Computed values

According to r2SCAN+rVV10, PtSBr2 (space group P21/m) has a lowest ω_opt(Γ) (< 0 if imaginary) of 36.19 cm-1. According to HSE, rhombohedral barium lanthanum telluride (BaLaTe2) (space group R-3m) (+1% biaxial strain in the (0001) plane) has a lowest ω_opt(Γ) (< 0 if imaginary) of 82.61 cm-1.